Computed values

A missing aluminum atom in In3AlSb4 (P-43m, cubic) (optimal growth conditions for forming the defect) was studied in r²SCAN+rVV10 with HSE06 band edges, where its defect formation energy at mid-gap equals 2.18 eV.